Mg14FeCrO16 [Pmmm]
functional: r2SCAN+U
a-axis electron effective mass: 1.2 m_0
electron effective mass along the b axis: 39 m_0
me* along c: 39 m_0

CdGaSbS [#160], (011̄8) face
functional: r2SCAN+rVV10
surface energy per unit area: 0.6 J m⁻²

Hf2ZrB6 [P6/mmm]
functional: r²SCAN
per-atom electron population of the occupied Hf(5d) states: 3.0
occupied Hf 5d band centre relative to EF: -4.21 eV
per-atom electron population of the occupied Zr(4d) states: 3.0
occupied Zr 4d band centre relative to EF: -4.00 eV
per-atom electron population of the occupied B(2p) states: 2.5
occupied B 2p band centre relative to EF: -5.21 eV

Hg₂TcF₅ [#12]
functional: r2SCAN+rVV10
Hg-5d N(EF) per eV per Hg atom: 0.010
Tc-4d N(EF) per eV per Tc atom: 0.25
F-2p N(EF) per eV per F atom: 0.017

HfNi2Al5 [I4/mmm]
functional: r²SCAN
D(EF) with spin-orbit interaction: 0.28 per eV per atom
spin-orbit-corrected cohesive energy E_coh: 4.72 eV/atom

ordered Hf₂In₀.₅Al₀.₅C [#164]
functional: r²SCAN
per-atom electron population of the occupied Al(3p) states: 2.2
occupied Al 3p band centre relative to EF: -2.20 eV
per-atom electron population of the occupied C(2p) states: 3.3
occupied C 2p band centre relative to EF: -3.56 eV

La6OsO12 [R-3]
functional: HSE
theoretical lowest direct bandgap: 1.52 eV

Ca₂LaFe₂GaO₈ [#6]
functional: HSE
theoretical energy gap: 3.5 eV

BaCa(CO3)2 [P21/m], Ca vacancy
functional: r2SCAN with HSE06 band edges
remark: further charges may be stable
ZPL (e⁻ capture at q = -1): 4.63 eV
relaxation energy E_rel (electron capture, initial charge -1): 1.15 eV
mean energy of the phonons coupled to electron capture by a center of charge -1: 78 meV
classical CC-diagram barrier to nonradiative electron trapping by a defect of charge -1: 2.61 eV
emission peak energy for radiative electron capture in charge state -1: 3.47 eV
free-to-bound emission linewidth at 300 K (electron capture in charge state -1): 0.74 eV

Na₅CeSe₄ [#71]
functional: r2SCAN+rVV10
hole effective mass along [100]: 45 m_0

ordered Mg₀.₂₅Zn₀.₇₅Te [#121], electron transport
functional: r2SCAN + spin-orbit coupling
thermoelectric power (TEP) at 600 K with doping of 1e+18 per cubic centimetre: -357 uV/K
thermoelectric power (TEP) at 600 K with doping of 1e+19 per cubic centimetre: -186 uV/K
thermoelectric power (TEP) at 600 K with doping of 1e+20 per cubic centimetre: -108 uV/K

HfPtPd₂ [#123]
functional: HSE
average volume per atom: 16 Å^3/atom